Computed values

a-Al0.9Hf0.1O1.55/single-layer molybdenum ditelluride by r²SCAN with hybrid band edges (remark: a learned potential made the glass; this method failed its lab check) -> conduction-edge offset (Al0.9Hf0.1O1.55 minus MoTe2) 1.473 eV, valence-edge offset (barrier for holes from MoTe2 into Al0.9Hf0.1O1.55) 4.26 eV
NaCaP3O9 [P-1] by r²SCAN -> elastic modulus c44 27.1 GPa, elastic modulus c55 30.9 GPa, elastic modulus c66 27.7 GPa, elastic modulus c14 8.3 GPa, elastic modulus c15 -0.1 GPa, elastic modulus c16 -19.6 GPa